1. NbSe2/1L-phosphorene: r²SCAN+rVV10 energy per unit area to separate the interface into unrelaxed slabs 0.324 J m-2, interfacial spacing 3.382 angstrom, work function Φ of the contact 5.756 eV, change in E_vac after adding the 2D layer -0.499 eV
2. PdTe2/1L-PtSe2: r²SCAN+rVV10 energy per unit area to separate the interface into unrelaxed slabs 0.294 J m-2, interfacial spacing 3.24 angstrom, work function Φ of the contact 4.80 eV, change in E_vac after adding the 2D layer 0.0754 eV